Simulation summary

Compound & Symmetry & Method & Result \\
\hline
zirconium titanium nitride (ZrTiN) & Cmmm & DFT (r2SCAN) & volume of the conventional unit cell 170.2 Å³; number of atoms in the cell 12 \\
B2 NiAl & Pm-3m & DFT (PBEsol) & cell volume V (Z = 1) 23.46 Å³ \\
Fe-Pd-Ag compound FePd$_{3}$Ag & Cmcm & DFT (PBEsol) & unit cell volume 289.7 Å³; number of atoms in the cell 20; volume per atom 14.49 Å³ \\
zirconium niobium vanadium nitride (ZrNbV$_{2}$N$_{4}$) & P4/mmm & PET-OMat-S (machine-learned potential) & unit-cell volume (8 atoms) 83.46 Å³ \\
Ba2SrCd2 & P-3m1 & DFT (LDA) & volume of the unit cell 172.7 Å³; number of atoms in the cell 5 \\
Nb-Mo compound NbMo & Imma & DFT (PBE) & cell volume 134.7 Å³; number of formula units Z 4 \\
potassium sodium lithium phosphide (K$_{8}$NaLi$_{3}$P$_{4}$) & Imm2 & DFT (r2SCAN) & cell volume (32 atoms) 900.6 Å³ \\
potassium bismuth oxide (KBiO$_{2}$) & C2/c & rev-vdW-DF2 & unit cell volume (16 atoms) 302.7 Å³; volume per atom 18.92 Å³ \\
Nb-Mo-Ru compound Nb$_{6}$Mo$_{5}$Ru & Immm & DFT (r2SCAN) & unit cell volume 396.5 Å³; number of formula units Z 2 \\
barium strontium tin oxide (Ba$_{2}$SrSnO) & P4/mmm & hybrid DFT (HSE06) & cell volume 154.6 Å³; number of atoms in the cell 5 \\
Ca(N$_{3}$)$_{2}$ & I422 & DFT (r2SCAN) & conventional cell volume 184.2 Å³; number of atoms in the cell 14 \\
Ba$_{6}$SeS$_{4}$ & C2/m & SOGGA11 & unit cell volume (22 atoms) 818.2 Å³ \\
Se & P3$_{1}$21 & PBE+D3(BJ) & unit cell volume (3 atoms) 73.20 Å³ \\
C15 MgZn2 & Fd-3m & PET-OMAD-S (machine-learned potential) & volume of the conventional unit cell (Z = 8) 381.2 Å³; volume per atom 15.88 Å³ \\
Mg$_{2}$CuAs$_{2}$O$_{8}$ & P$\bar{1}$ & DFT (PBEsol) & conventional cell volume 156.5 Å³; number of atoms in the cell 13 \\
titanium cobalt platinum silicide (Ti$_{3}$Co$_{2}$PtSi$_{3}$) & Cm & DFT (r2SCAN) & volume of the conventional unit cell (18 atoms) 265.4 Å³ \\